Rb₄P₂S₆ (space group P2₁/c) / r2SCAN+rVV10 / shortest P–S distance: 2.01 Å / shortest Rb–S distance: 3.22 Å
GeBSe₄ (space group I4₁/a) / r2SCAN+rVV10 / imaginary part of the interband dielectric function at 0.5 eV: 3.7 / imaginary part of the interband dielectric function at 0.75 eV: 0.89 / imaginary part of the interband dielectric function at 1 eV: 0.45 / imaginary part of the interband dielectric function at 1.25 eV: 0.48 / imaginary part of the interband dielectric function at 1.5 eV: 0.77 / imaginary part of the interband dielectric function at 2 eV: 1.3
silver iridium bromide Ag₂IrBr₆ (space group Fm3̄m), with the lattice vectors of K₂IrBr₆ / r2SCAN / electronic density of states near the Fermi level (within about 0.2 eV): 0.808 states/eV per atom
KCa₂LaFe₂O₆(TeO₃) (space group P2₁) / r2SCAN / formation energy: -2.35 eV/atom
PdF₄(100) with a hexagonal MoS₂(0001) overlayer / r2SCAN+rVV10 with HSE06 band edges / VBO (film − the substrate): 1.87 eV / CBO (film − the substrate): 0.360 eV
RbCd(SCN)₃ (space group P2₁/c) / r2SCAN / shortest C–N distance: 1.17 Å / shortest C–S distance: 1.63 Å / shortest Cd–N distance: 2.29 Å / shortest Rb–N distance: 2.98 Å
potassium lithium lead bromide KLiPb₂Br₆ (space group R3) / r2SCAN+rVV10 / density-of-states mass of conduction electrons: 3.5 m₀ / effective density of states for electrons at T = 300 K: 1.6e+20 cm^-3 / energy separation to the next conduction band: 0.05 eV / effective hole mass: 0.76 m₀ / m*_DOS,h: 0.72 m₀ / Nv at 300 K: 1.5e+19 cm^-3
LaCuOSe(100) covered by BeO(101̄0) / r2SCAN+rVV10 / work of separation: 1.11 J m⁻² / shortest interatomic distance across the interface: 1.67 Å / interface dipole (ID): 0.98 eV
PdAl₂ intermetallic (space group Fm3̄m), platinum replacing aluminum (Pt_Al), 1 out of 32 / HSE06 (remark: doubtful) / substitution energy: 0.39 eV
lanthanum cobalt arsenide LaCo₂As₂ (space group I4/mmm) / r2SCAN / colour parameter L*: 71 / a* value: 1 / CIELAB yellow-blue coordinate b*: 0.00 / chroma in the CIE L*a*b* colour space: 1
cesium protactinium selenide Cs₅PaSe₅ (space group C2) / r2SCAN+rVV10 / ΔE_hull: 14 meV/atom / E_coh per atom: 3.68 eV/atom / density: 4.61 g/cc / SOC-corrected formation energy: -1.478 eV/atom
In0.25Ga0.75As/GaP0.5Sb0.5 on In0.25Ga0.75As(001) / HSE06 with spin–orbit coupling / CBO (second layer − the first layer): 0.668 eV / VBO (first layer − the second layer): -0.240 eV / calculated band gap Eg of the first layer: 0.883 eV / calculated band gap Eg of the second layer: 1.31 eV
Zn₃TeO₆ (space group C2/c) / r2SCAN shifted to the HSE06 gap / static refractive index n(0): 1.91 / ε_inf: 3.65 / RI at 589 nm: 1.95 / birefringence Δn at long wavelengths: 0.035 / birefringence Δn at 589 nm: 0.033 / Abbe value: 31
VTeS (space group C2/m) / HSE06 / calculated band gap: 0.00 eV
C₁₀H₁₂AgF₃N₂O₂ (space group P1̄) / r2SCAN+rVV10 / calculated band gap: 2.58 eV
CaLaZn₃In intermetallic (space group P3m1), with the lattice vectors of BaLaZn₃In / r2SCAN (remark: without LO-TO splitting) / highest-frequency Γ mode without LO–TO splitting: 156 cm⁻¹
CdSnSbP (space group I212121) / r2SCAN+rVV10 / ΔE_hull: 44 meV/atom / E_coh per atom: 2.85 eV/atom / density: 5.40 g/cc / SOC-corrected formation energy: -0.063 eV/atom
cesium erbium plutonium sulfide Cs₂Er₂PuS₆ (space group C2/m) / r2SCAN+rVV10 shifted to the HSE06 gap / static refractive index n(0): 2.14 / ε_inf: 4.59 / RI at 589 nm: 2.28 / birefringence Δn at long wavelengths: 0.179 / birefringence Δn at 589 nm: 0.284 / E_onset (direct absorption, α = 1/μm): 2.24 eV
Ba2GeTe2F2 (space group P-4m2) / HSE06 / volume per atom: 29.4 Å³ per atom
Sb₆WO₁₂ (space group R3̄) / PBEsol / formation energy: -1.50 eV/atom
lanthanum cobalt chromium oxide LaCo₃Cr₄O₁₂ (space group Im3̄) / r2SCAN+U / 1D u_rms(La) at 298 K: 0.059 Å / 1D u_rms(Co) at 298 K: 0.058 Å / 1D u_rms(Cr) at 298 K: 0.052 Å / 1D u_rms(O) at 298 K: 0.070 Å
CuAl2-type AgIn₂ / r2SCAN / formation energy: -0.04 eV/atom
Ni₂CuZn intermetallic (space group C2/m) / HSE06 (remark: doubtful) / formation energy: -0.11 eV/atom
NaPbIrH6 (space group F-43m), (110) surface, 10.4 Å film / optB88-vdW / surface IP: 5.04 eV
barium silver tin oxide BaAg₂SnO₄ (space group I222) / HISS (remark: without LO-TO splitting) / highest-frequency Γ mode without LO–TO splitting: 678 cm⁻¹
Ba3Y4Te8 (space group C2/m) / r2SCAN+rVV10 / volume per atom: 36.8 Å³ per atom
Ba2AgAuBi2 (space group P-6m2) / r2SCAN+rVV10 / optical absorption per unit volume of a small spherical particle in water between 400 and 700 nm: 15 μm²/μm³ / optical absorption per unit volume of a small spherical particle in water between 700 and 1350 nm: 2.0 μm²/μm³
HfNbZn₆ intermetallic (space group P4/mmm) / r2SCAN / Hf-5d N(EF) per eV per Hf atom: 1.43 / Nb-4d N(EF) per eV per Nb atom: 1.20 / Zn-3d N(EF) per eV per Zn atom: 0.015
amorphous Ge40S60 / r2SCAN+rVV10 (remark: a learned potential made the glass) / density: 3.140 g/cc / elastic modulus (E): 25.517 GPa / CN_avg: 2.753 / average bond distance: 2.272 Å / formation energy per atom: -0.247 eV/atom
Zn2GaAl9 (space group P4/mmm) / r2SCAN / shear modulus: 35.4 GPa / elastic modulus (E): 93.5 GPa / Poisson's coefficient ν: 0.32 / density: 3.89 g/cc / bulk modulus: 87.7 GPa / universal anisotropy index A^U: 0.01
Mg₃ZrAu₄ intermetallic (space group P4/mmm) / r2SCAN / 4d-projected electron count per Zr site in the occupied bands: 3.2 / zirconium 4d band centre (filled states only, Fermi level at zero): -2.32 eV / 5d-projected electron count per Au site in the occupied bands: 9.7 / gold 5d band centre (filled states only, Fermi level at zero): -5.08 eV
ordered AlP₀.₆₂₅As₀.₃₇₅ (space group Cm), silicon replacing arsenic (Si_As) (site 2 of 2), doped with 16.7% silicon / PBEsol+D3(BJ) / calculated maximum bandgap in the neighbourhood of the Fermi energy: 1.287 eV / calculated occupied-unoccupied gap: 0.000 eV